Simulation summary

We ran r2SCAN+rVV10 on Cs2NpBr8 in C2/m and found that its hole effective mass at 3° from the a axis is 2.5 m₀, its hole mass along the b-axis is 17 m₀ and its hole mass 3° off the ab-plane normal is 43 m₀.
When melilite-type Ba₂ZnGe₂O₇ is calculated with r²SCAN, the m_h (∥ ab) is 5.0 m₀ and the m*_h,∥c is 3.3 m₀.
We ran r2SCAN+U on MgNiGe₂O₆ in C2/c and found that its hole effective mass at 17° from the a axis is 4.6 m₀, its hole mass along the b-axis is 5.8 m₀ and its hole mass 17° off the ab-plane normal is 16 m₀.
We ran r2SCAN+U on tetragonal FeCr₂O₄ and found that its m_h (∥ ab) is 4.9 m₀ and its m*_h,∥c is 22 m₀.
We ran r2SCAN+rVV10 on C₁₀H₈N₄O₂ in P1̄ and found that its hole effective mass m_h* at 23° from the b* axis is 4.9 m₀, its effective mass of holes at an angle of 19° to [011̄] is 12 m₀ and its m_h at 8° to the (100) plane normal is 30 m₀.
We ran r²SCAN on SrPdVO₅ in P1̄ and found that its effective mass of holes at 3° to the c-axis is 1.2 m₀, its effective mass of holes at an angle of 10° to [11̄0] is 12 m₀ and its effective mass of holes at an angle of 24° to [110] is 24 m₀.
When Rb₃U₂O₅F₂ in Cmcm is calculated with r2SCAN+U, the m*_h,∥c is 5.2 m₀ and the hole effective mass along the a axis is 24 m₀.
We ran r2SCAN+rVV10 on Ca₃In₂Sb₄ in Pnnm and found that its hole effective mass along the a axis is 0.11 m₀, its hole mass along the b-axis is 0.35 m₀ and its m*_h,∥c is 0.51 m₀.
We ran r2SCAN+U on purpurite (MnPO₄) and found that its hole mass along the b-axis is 0.60 m₀, its hole effective mass along the a axis is 3.8 m₀ and its m*_h,∥c is 16 m₀.
When CsHgRuBr₆ in C2 is calculated with r2SCAN+rVV10, the hole effective mass at 4° from the a axis is 2.7 m₀, the hole mass along the b-axis is 9.9 m₀ and the hole mass 4° off the ab-plane normal is 11 m₀.
We ran r²SCAN on ScIn₃S₆ in R3 and found that its m_h (∥ ab) is 1.4 m₀ and its m*_h,∥c is 1.4 m₀.
We ran r2SCAN+rVV10 on C₄H₁₀O₃S in P2₁/c and found that its hole mass along the b-axis is 4.2 m₀ and its hole effective mass at 16° from the a axis is 19 m₀.
We ran r2SCAN+rVV10 on Rb3Np2PuSe6 in C2/m and found that its hole effective mass along the a axis is 0.86 m₀, its hole mass along the b-axis is 3.1 m₀ and its m_h* (⊥ ab plane) is 25 m₀.
We ran r²SCAN on NaPb₂AlF₈ in P1̄ and found that its effective mass of holes at an angle of 2° to [101] is 1.8 m₀, its hole effective mass at 3° from the b axis is 3.7 m₀ and its effective mass of holes at an angle of 18° to [101̄] is 27 m₀.
We ran r2SCAN+rVV10 on CHAgO₂ in Pccn and found that its hole mass along the b-axis is 2.1 m₀, its m*_h,∥c is 2.2 m₀ and its hole effective mass along the a axis is 2.9 m₀.
When C15H17N3O4 in P-1 is calculated with r2SCAN+rVV10, the hole effective mass along the a axis is 3.7 m₀ and the hole effective mass m_h* at 6° from the b* axis is 27 m₀.
When C₁₆H₁₅FO₄ in P1̄ is calculated with r2SCAN+rVV10, the m_h at 18° to the (100) plane normal is 42 m₀.
When Ac(CN₂)I in P2₁/m is calculated with r²SCAN, the hole mass along the b-axis is 0.51 m₀ and the hole effective mass along the a axis is 0.82 m₀.
When Y₄C₂SeS in P6̄m2 is calculated with r²SCAN, the m_h (∥ ab) is 0.50 m₀ and the m*_h,∥c is 0.45 m₀.
We ran r²SCAN on CaCuCrS₃ in P2₁/m and found that its hole mass along the b-axis is 0.40 m₀ and its hole effective mass along a* is 6.5 m₀.
When Cs₂HgSb₄S₈ in P1̄ is calculated with r2SCAN+rVV10, the m_h at 5° to the (100) plane normal is 0.83 m₀, the effective mass of holes at an angle of 9° to [011] is 5.0 m₀ and the effective mass of holes at an angle of 2° to [011̄] is 19 m₀.
We ran r²SCAN on LiPmSe2 in R-3m and found that its m_h (∥ ab) is 1.9 m₀ and its m*_h,∥c is 0.34 m₀.
We ran r²SCAN on Ca₃C₃Cl₂ in Cmcm and found that its hole effective mass along the a axis is 0.73 m₀, its m*_h,∥c is 3.7 m₀ and its hole mass along the b-axis is 9.0 m₀.
We ran r2SCAN+rVV10 on C₁₀H₂₁NO₇ in P2₁ and found that its effective mass of holes at 5° to the c-axis is 2.4 m₀ and its m_h at 5° to the (100) plane normal is 18 m₀.
We ran r²SCAN on K₂VTe₃O₁₂ in R3̄m and found that its m_h (∥ ab) is 12 m₀ and its m*_h,∥c is 33 m₀.
We ran r²SCAN on Ra2PbF6 in Immm and found that its hole effective mass along the a axis is 1.7 m₀ and its hole mass along the b-axis is 4.4 m₀.
When RbSO2Br in Pmmn is calculated with r2SCAN+rVV10, the hole effective mass along the a axis is 0.24 m₀, the hole mass along the b-axis is 26 m₀ and the m*_h,∥c is 29 m₀.
When AgNiRhF₆ in P4₂nm is calculated with r2SCAN+U, the m_h (∥ ab) is 34 m₀ and the m*_h,∥c is 26 m₀.
We ran r2SCAN+rVV10 on K₂TiOSe₂ in C2/m and found that its hole mass along the b-axis is 1.0 m₀, its m_h at 10° to the (100) plane normal is 3.9 m₀ and its effective mass of holes at 10° to the c-axis is 7.8 m₀.
We ran r2SCAN+rVV10 on GaH2Br5 in P1 and found that its effective mass of holes at 15° to the c-axis is 1.6 m₀, its hole effective mass m_h* at 14° from the b* axis is 7.1 m₀ and its m_h at 18° to the (100) plane normal is 19 m₀.
When AgCd₂GaS₄ in I4̄2m is calculated with r²SCAN, the m_h (∥ ab) is 1.5 m₀ and the m*_h,∥c is 0.93 m₀.
We ran r2SCAN+rVV10 on Rb₄CrS₄ in P4₂/nmc and found that its m_h (∥ ab) is 3.6 m₀ and its m*_h,∥c is 6.6 m₀.